First-principles data

Calculations on NaH2AsO4·H2O [P21/m] with r2SCAN+rVV10 yield a unit cell volume (22 atoms) of 220.7 Å³ and a volume per atom of 10.03 Å³.
With CHGNet 0.3.0 (machine-learned potential), we obtain for ScAgSe2 [P212121] a unit cell volume of 366.6 Å³ and a number of formula units Z of 4.
Calculations on Hf1 O9 Pb3 Ti2 [P4mm] with LAK yield a unit cell volume (15 atoms) of 205.1 Å³.
With GGA-PBE, we obtain for Al2 Ga1 N3 [I-4m2] a volume of the unit cell of 132.2 Å³ and a number of atoms in the cell of 12.
With r2SCAN meta-GGA, we obtain for Ni3 Sb1 [Pm-3m] a volume of the conventional unit cell of 50.32 Å³ and a number of atoms in the cell of 4.
With r2SCAN meta-GGA, we obtain for Be1 Li2 Si1 Te4 [C2] a unit cell volume of 440.6 Å³ and a number of atoms in the cell of 16.
Calculations on Ba2Ir2CoRhB4 [C222] with optB88-vdW yield a unit cell volume (20 atoms) of 342.1 Å³.
With GFN1-xTB (tight binding), we obtain for luzonite-type AlGa3As4 a volume of the conventional unit cell of 187.1 Å³ and a number of formula units Z of 1.
With r2SCAN+rVV10, we obtain for C8H6S2 [P21/c] a cell volume V of 367.4 Å³, a number of atoms in the cell of 32 and a volume per atom of 11.48 Å³.
With r2SCAN meta-GGA, we obtain for O1 Ti3 [P63/mmc] a volume of the unit cell (Z = 2) of 107.6 Å³.
Calculations on Heusler HfRu2Sn [Fm-3m] with DFT-LDA yield a conventional cell volume of 252.6 Å³, a number of formula units Z of 4 and a volume per atom of 15.79 Å³.
Calculations on Ta2CN [P3m1] with r2SCAN meta-GGA yield a cell volume V of 54.10 Å³ and a number of atoms in the cell of 4.
With PET-MAD-S 1.6+D3(BJ) (machine-learned potential), we obtain for marcasite-type ruthenium diphosphide [Pnnm] a unit-cell volume (Z = 2) of 86.05 Å³ and a volume per atom of 14.34 Å³.
With GGA-PBEsol, we obtain for CdSiP2 (cadmium silicon diphosphide) [I-42d] a cell volume V of 334.5 Å³, a number of formula units Z of 4 and a volume per atom of 20.91 Å³.
Calculations on rock-salt lead(II) telluride [Fm-3m] with GGA-PBEsol yield a unit cell volume of 266.5 Å³ and a number of atoms in the cell of 8.
With DFT-LDA, we obtain for S1 Se3 Sn2 [P3m1] a volume of the conventional unit cell (6 atoms) of 143.0 Å³.
With r2SCAN meta-GGA, we obtain for La3Cu2In3 [P-62m] a unit cell volume (8 atoms) of 209.8 Å³.
With rMS-RPBEl, we obtain for Fr4 S5 Se1 [Cm] a cell volume of 864.2 Å³, a number of formula units Z of 2 and a volume per atom of 43.21 Å³.
Calculations on Co2 Fe2 Sc1 Ti1 [Imm2] with GGA-PBE yield a unit cell volume (Z = 2) of 159.5 Å³.
With DFT-LDA, we obtain for Ti5W4Ir [P4/mmm] a unit cell volume of 149.9 Å³ and a number of atoms in the cell of 10.
With GGA-PBEsol, we obtain for Ca2PbO4 (calcium orthoplumbate) [Pbam] a unit cell volume of 192.1 Å³ and a number of atoms in the cell of 14.
With r2SCAN meta-GGA, we obtain for Ho4Co3Ga16 [P4/mmm] a conventional cell volume of 388.2 Å³ and a number of atoms in the cell of 23.
With MS2, we obtain for Na1 P1 Sr1 [F-43m] a volume of the conventional unit cell (Z = 4) of 346.1 Å³.
Calculations on Zn2SiO4 [I-42d] with MACE-MPA-0 (machine-learned potential) yield a unit cell volume (28 atoms) of 332.0 Å³.
With MACE-MPA-0 (machine-learned potential), we obtain for N6 Ta4 V1 Zr1 [P-6] a unit-cell volume (12 atoms) of 133.8 Å³.
With SOGGA, we obtain for MgSn4S5 [I4/m] a unit cell volume of 450.0 Å³ and a number of atoms in the cell of 20.
Calculations on O4 Si1 Sn1 [I41/a] with BLYP yield a unit cell volume of 256.7 Å³ and a number of atoms in the cell of 24.
Calculations on Mg2CoZn3 [R-3m] with HSE06 hybrid DFT yield a cell volume (hexagonal axes) of 273.3 Å³ and a number of atoms in the cell of 18.
With TPSS, we obtain for Pd (palladium) [Im-3m] a unit cell volume of 30.01 Å³ and a number of atoms in the cell of 2.
With DFT-LDA, we obtain for MnCl2 (manganese dichloride) [C2/m] a cell volume (Z = 2) of 122.2 Å³ and a volume per atom of 20.37 Å³.
With r2SCAN meta-GGA, we obtain for ZrN [P63/mmc] a unit-cell volume of 48.27 Å³ and a number of formula units Z of 2.
With GGA-PBE, we obtain for Al2 In2 N1 Sb3 [R3m] a volume of the conventional unit cell (hexagonal axes, 24 atoms) of 673.3 Å³ and a volume per atom of 28.05 Å³.